r²SCAN predicts that Sr3Ga4Al2 (space group C2/m) has an unscreened plasma frequency of 2.73 eV, a square root of the mean-square Fermi velocity of 4.42 ×10⁵ m/s, a ρ0λ product of 30.8 ×10⁻¹⁶ Ω m², a minimum plasma frequency of 1.98 eV, a maximum Drude plasma frequency of 3.42 eV and a resistivity × MFP along the best axis of 19.9 ×10⁻¹⁶ Ω m².
r²SCAN predicts that Sc8GeAs3Se4 (space group R-3m) has an unscreened plasma frequency of 4.18 eV, a square root of the mean-square Fermi velocity of 6.40 ×10⁵ m/s, a ρ0λ product of 18.4 ×10⁻¹⁶ Ω m², a minimum plasma frequency of 3.96 eV, a maximum Drude plasma frequency of 4.29 eV and a resistivity × MFP along the best axis of 17.9 ×10⁻¹⁶ Ω m².
r²SCAN predicts that Mg3Cu13 (space group P4mm) has an unscreened plasma frequency of 6.67 eV, a square root of the mean-square Fermi velocity of 9.12 ×10⁵ m/s, a ρ0λ product of 10.5 ×10⁻¹⁶ Ω m², a minimum plasma frequency of 5.54 eV, a maximum Drude plasma frequency of 7.16 eV and a resistivity × MFP along the best axis of 9.33 ×10⁻¹⁶ Ω m².
r²SCAN predicts that Zr6IrCu5 (space group Cmmm) has an unscreened plasma frequency of 3.37 eV, a square root of the mean-square Fermi velocity of 3.00 ×10⁵ m/s, a ρ0λ product of 14.2 ×10⁻¹⁶ Ω m², a minimum plasma frequency of 3.36 eV, a maximum Drude plasma frequency of 3.40 eV and a resistivity × MFP along the best axis of 14.2 ×10⁻¹⁶ Ω m².